Mo_Ti at the C49-TiSi₂(010)/Si(001) interface, 0.84×10¹⁴ per cm² | r²SCAN (remark: an idealized interface; this method failed its lab check) | change in electron barrier height upon doping -0.01 eV